* YScMg6 in P4/mmm: r²SCAN reflectance trough wavelength 430 nm, reflectance at the dip 54 %
* CaYPt4Si4 (calcium yttrium platinum silicide) in P4mm: r²SCAN reflectance trough wavelength 440 nm, reflectance at the dip 33 %
* Sc-Pt-Cu compound ScPtCu4 in F-43m: r²SCAN reflectance trough wavelength 620 nm, reflectance at the dip 46 %
* Ti6Ni2N (titanium nickel nitride) in C2/m: r²SCAN reflectance trough wavelength 450 nm, reflectance at the dip 46 %
* Ti-Cu-Au compound Ti4CuAu3 in P4mm: r²SCAN reflectance trough wavelength 440 nm, reflectance at the dip 44 %
* In-Bi compound In2Bi in Immm: r²SCAN+rVV10 reflectance trough wavelength 490 nm, reflectance at the dip 75 %
* La2NiTe (lanthanum nickel telluride) in R-3m: r²SCAN+rVV10 reflectance trough wavelength 720 nm, reflectance at the dip 27 %
* Ca-Ni compound CaNi in R-3m: r²SCAN+rVV10 reflectance trough wavelength 570 nm, reflectance at the dip 42 %